* CdHgSTe in #160: DFT (PBE) volume of the conventional unit cell (hexagonal axes, 12 atoms) 375.8 Å³
* Sc2In3Al in #65: DFT (r2SCAN) volume of the conventional unit cell 256.4 Å³, number of formula units Z 2
* gallium orthoniobate (GaNbO4) in #82: r2SCAN+rVV10 volume of the conventional unit cell 280.7 Å³, number of formula units Z 2
* K2B12H3I9 in R3: DFT (r2SCAN) volume of the conventional unit cell (hexagonal axes, 78 atoms) 2102 Å³, volume per atom 26.95 Å³
* 4H-tin(IV) sulfide in #186: PBE+D3(BJ) volume of the conventional unit cell 135.5 Å³, number of formula units Z 2
* SrYb(OH)2Br2 in #156: DFT (r2SCAN) volume of the conventional unit cell 149.4 Å³, number of atoms in the cell 8
* zincblende tin monocarbide in #216: PET-OMAD-S+D3(BJ) (machine-learned potential) volume of the conventional unit cell 124.9 Å³, number of formula units Z 4, volume per atom 15.61 Å³
* KYCu2B2S6 in #147: hybrid DFT (HSE06) volume of the conventional unit cell (Z = 1) 279.2 Å³
* HfAu2Cu in P4/mmm: hybrid DFT (HSE06) volume of the conventional unit cell 68.30 Å³, number of atoms in the cell 4, volume per atom 17.07 Å³
* VW2Si6 in #21: DFT (r2SCAN) volume of the conventional unit cell 235.3 Å³, number of formula units Z 2
* MgBeC in #129: DFT (r2SCAN) volume of the conventional unit cell 54.36 Å³, number of formula units Z 2
* PdAg3 in #139: DFT (PBE) volume of the conventional unit cell (Z = 2) 136.8 Å³
* Sc3Cu4Sn3 in #156: DFT (r2SCAN) volume of the conventional unit cell (10 atoms) 183.9 Å³, volume per atom 18.39 Å³
* CuAu-ordered InGaSb2 in P-4m2: vdW-DF2 volume of the conventional unit cell 148.4 Å³, number of formula units Z 1, volume per atom 37.10 Å³
* InAlO3 in #221: revPBE volume of the conventional unit cell (Z = 1) 52.37 Å³
* Hf4MnZn3 in P4/mmm: DFT (r2SCAN) volume of the conventional unit cell 137.0 Å³, number of formula units Z 1, volume per atom 17.12 Å³
* ScAlWO6 in #163: MACE-MPA-0+D3(BJ) (machine-learned potential) volume of the conventional unit cell (Z = 2) 192.7 Å³, volume per atom 10.71 Å³
* BaCu2InSeS3 in #8: MACE-MPA-0 (machine-learned potential) volume of the conventional unit cell (Z = 2) 384.6 Å³
* Ba2ZnMoO6 in #225: DFT (PBE) volume of the conventional unit cell 550.0 Å³, number of atoms in the cell 40
* Hf2B3C in Imm2: DFT (r2SCAN) volume of the conventional unit cell (Z = 2) 114.8 Å³
* La5TlSe4 in #87: DFT (PBEsol) volume of the conventional unit cell (20 atoms) 571.6 Å³
* MgMnVS4 in Imm2: DFT (r2SCAN) volume of the conventional unit cell (28 atoms) 537.0 Å³
* Pb2BiVO6 in #123: DFT (PBEsol) (remark: not the ground state) volume of the conventional unit cell 140.4 Å³, number of atoms in the cell 10, volume per atom 14.04 Å³
* CaCd3 in #221: revPBE volume of the conventional unit cell (Z = 1) 104.8 Å³, volume per atom 26.19 Å³
* CaV2As2 in I4/mmm: DFT (r2SCAN) volume of the conventional unit cell 190.8 Å³, number of formula units Z 2
* HfZrCu4 in #216: DFT (PBEsol) volume of the conventional unit cell 345.7 Å³, number of formula units Z 4
* SnWTe8 in P422: PET-OMat-S (machine-learned potential) volume of the conventional unit cell (10 atoms) 345.1 Å³, volume per atom 34.51 Å³
* cadmium titanium oxide (CdTiO3) in #74: SevenNet-l3i5 (machine-learned potential) volume of the conventional unit cell (20 atoms) 228.6 Å³, volume per atom 11.43 Å³
* Pd2Ni3 in Immm: MEAM (force field) volume of the conventional unit cell (Z = 2) 126.4 Å³, volume per atom 12.64 Å³
* ZrPtGe2 in #129: DFT (r2SCAN) volume of the conventional unit cell 139.2 Å³, number of atoms in the cell 8
* Hf3In2 in #166: AM05 volume of the conventional unit cell (hexagonal axes, Z = 3) 316.9 Å³
* W2S3Te in #156: SevenNet-l3i5+D3(BJ) (machine-learned potential) volume of the conventional unit cell 114.4 Å³, number of formula units Z 1, volume per atom 19.06 Å³